- K2CePuO6 in Fm-3m: r2SCAN shifted to the HSE06 gap refractive index n (λ → ∞) 2.17, electronic dielectric constant 4.70, real part of the complex refractive index at 589 nm 2.29, optical absorption edge at 1 μm⁻¹ (direct transitions only) 2.56 eV, computed onset energy in excess of the band gap Eg 0.14 eV, optical absorption edge at 10 μm⁻¹ (direct transitions only) 3.26 eV
- half-Heusler TiIrSb in F-43m: r²SCAN (remark: signs depend on the cell's orientation) e14 coefficient -0.97 C/m2
- Zr2NiZn16 in R3m: r²SCAN bare conduction-electron plasma energy Ep 3.70 eV, first (lowest) plasmon energy 13.49 eV, solar absorptance of an opaque sample 42 %, visible transmittance T_vis at a film thickness of 10 nm 23 %, spectral width of the hyperbolic regime 0.00 eV, mean imaginary dielectric constant ε₂ due to interband transitions at wavelengths of 800 to 2500 nm 41
- kesterite Ag2ZnSnTe4, nitrogen incorporated on the tellurium sublattice, in the growth environment that most promotes this defect: r2SCAN+rVV10 with HSE06 band edges E_form (EF at midgap) 3.26 eV